Calculated properties

La3Mn4Sn4 [Immm] | r²SCAN+DMFT at 600 K with a fixed double counting, paramagnetic | DMFT bandgap Eg in the PM phase: 0.0 eV | largest DMFT instantaneous local moment m_inst along the spin quantisation axis: 3.84 μB | largest dynamically screened local magnetic moment along a single axis in the paramagnetic phase (DMFT): 3.73 μB
TiMo4Fe3 [R-3m], double counting: fixed, kelvin: 600 | PBEsol+DMFT at 600 K with a fixed double counting, paramagnetic | DMFT bandgap Eg in the PM phase: 0.0 eV | DMFT quasiparticle mass enhancement m*/mb: 2.90 | DMFT electronic specific heat coefficient per formula unit: 110.7 mJ/(mol K²) | largest dynamically screened local magnetic moment along a single axis in the paramagnetic phase (DMFT): 1.20 μB | largest DMFT instantaneous local moment m_inst along the spin quantisation axis: 2.05 μB
CaFeO2 [P-421m], double counting: following, bands: pbesol, kelvin: 600 | PBEsol+DMFT at 600 K with no U on the anions, paramagnetic | DMFT bandgap Eg in the PM phase: 1.3 eV | largest dynamically screened local magnetic moment along a single axis in the paramagnetic phase (DMFT): 3.71 μB | largest DMFT instantaneous local moment m_inst along the spin quantisation axis: 3.76 μB
Ca4Ti4O11 [P1], double counting: fixed, bands: pbesol, kelvin: 600 | PBEsol+DMFT at 600 K with a fixed double counting, paramagnetic | DMFT bandgap Eg in the PM phase: 0.0 eV | DMFT quasiparticle mass enhancement m*/mb: 1.39 | DMFT electronic specific heat coefficient per formula unit: 44.4 mJ/(mol K²) | largest dynamically screened local magnetic moment along a single axis in the paramagnetic phase (DMFT): 0.29 μB | largest DMFT instantaneous local moment m_inst along the spin quantisation axis: 1.319 μB
L10 TiGa [P4/mmm], double counting: fixed, bands: r2scan, kelvin: 600 | r²SCAN+DMFT at 600 K with a fixed double counting, paramagnetic | DMFT bandgap Eg in the PM phase: 0.0 eV | DMFT quasiparticle mass enhancement m*/mb: 1.24 | largest dynamically screened local magnetic moment along a single axis in the paramagnetic phase (DMFT): 0.17 μB | largest DMFT instantaneous local moment m_inst along the spin quantisation axis: 1.58 μB
V4Mo3Al [P4/mmm], double counting: fixed, bands: pbesol, kelvin: 600 | PBEsol+DMFT at 600 K with a fixed double counting, paramagnetic | DMFT bandgap Eg in the PM phase: 0.0 eV | DMFT quasiparticle mass enhancement m*/mb: 1.20 | DMFT electronic specific heat coefficient per formula unit: 14.7 mJ/(mol K²) | largest dynamically screened local magnetic moment along a single axis in the paramagnetic phase (DMFT): 0.10 μB | largest DMFT instantaneous local moment m_inst along the spin quantisation axis: 1.85 μB
TiVN2 [I41/amd] | PBEsol+DMFT at 600 K with a fixed double counting, paramagnetic | DMFT bandgap Eg in the PM phase: 0.0 eV | DMFT quasiparticle mass enhancement m*/mb: 1.89 | DMFT electronic specific heat coefficient per formula unit: 12.5 mJ/(mol K²) | largest DMFT instantaneous local moment m_inst along the spin quantisation axis: 1.91 μB | largest dynamically screened local magnetic moment along a single axis in the paramagnetic phase (DMFT): 0.83 μB
MnCoP [Pnma], double counting: fixed, bands: r2scan, kelvin: 600 | r²SCAN+DMFT at 600 K with a fixed double counting, paramagnetic | DMFT bandgap Eg in the PM phase: 0.0 eV | local magnetic moment at long times in dynamical mean-field theory: 2.43 μB | equal-time local moment from DMFT: 2.91 μB
Mn2ZnC [P4/nmm] | PBEsol+DMFT at 600 K with a fixed double counting, paramagnetic | DMFT bandgap Eg in the PM phase: 0.0 eV | equal-time local moment from DMFT: 3.2 μB | local magnetic moment at long times in dynamical mean-field theory: 2.88 μB
ZrNb2Fe4Ni [R3m], double counting: fixed, bands: pbesol, kelvin: 600 | PBEsol+DMFT at 600 K with a fixed double counting, paramagnetic | DMFT bandgap Eg in the PM phase: 0.0 eV | DMFT quasiparticle mass enhancement m*/mb: 1.88 | DMFT electronic specific heat coefficient per formula unit: 60.5 mJ/(mol K²) | largest dynamically screened local magnetic moment along a single axis in the paramagnetic phase (DMFT): 0.94 μB | largest DMFT instantaneous local moment m_inst along the spin quantisation axis: 2.04 μB
TaMn2 [P63/mmc] | PBEsol+DMFT at 600 K with a fixed double counting, paramagnetic | DMFT bandgap Eg in the PM phase: 0.0 eV | DMFT quasiparticle mass enhancement m*/mb: 1.95 | DMFT electronic specific heat coefficient per formula unit: 29.8 mJ/(mol K²) | largest DMFT instantaneous local moment m_inst along the spin quantisation axis: 2.32 μB | local magnetic moment at long times in dynamical mean-field theory: 1.10 μB
Ti6C2N [P42/mnm] | r²SCAN+DMFT at 600 K with a fixed double counting, paramagnetic | DMFT bandgap Eg in the PM phase: 0.0 eV | DMFT quasiparticle mass enhancement m*/mb: 1.15 | DMFT electronic specific heat coefficient per formula unit: 15.7 mJ/(mol K²) | largest DMFT instantaneous local moment m_inst along the spin quantisation axis: 1.56 μB | largest dynamically screened local magnetic moment along a single axis in the paramagnetic phase (DMFT): 0.10 μB
HfFeSb [Pnma] | PBEsol+DMFT at 600 K with a fixed double counting, paramagnetic | DMFT bandgap Eg in the PM phase: 0.0 eV | DMFT quasiparticle mass enhancement m*/mb: 2.14 | DMFT electronic specific heat coefficient per formula unit: 18.6 mJ/(mol K²) | largest DMFT instantaneous local moment m_inst along the spin quantisation axis: 1.87 μB | largest dynamically screened local magnetic moment along a single axis in the paramagnetic phase (DMFT): 0.82 μB
Nb3VN4 [P63/mmc], double counting: fixed, bands: r2scan, kelvin: 600 | r²SCAN+DMFT at 600 K with a fixed double counting, paramagnetic | DMFT bandgap Eg in the PM phase: 0.0 eV | largest dynamically screened local magnetic moment along a single axis in the paramagnetic phase (DMFT): 1.33 μB
NiPd3Cu2 [P4/mmm], j: 0.1, double counting: fixed, bands: pbesol, kelvin: 600 | PBEsol+DMFT at 600 K with J = 0.1 eV and a fixed double counting, paramagnetic | DMFT bandgap Eg in the PM phase: 0.0 eV | largest dynamically screened local magnetic moment along a single axis in the paramagnetic phase (DMFT): 0.85 μB | largest DMFT instantaneous local moment m_inst along the spin quantisation axis: 1.04 μB
NaFePd6 [Fm-3m], double counting: fixed, bands: r2scan, kelvin: 600 | r²SCAN+DMFT at 600 K with a fixed double counting, paramagnetic | DMFT bandgap Eg in the PM phase: 0.0 eV | largest dynamically screened local magnetic moment along a single axis in the paramagnetic phase (DMFT): 3.01 μB | largest DMFT instantaneous local moment m_inst along the spin quantisation axis: 3.13 μB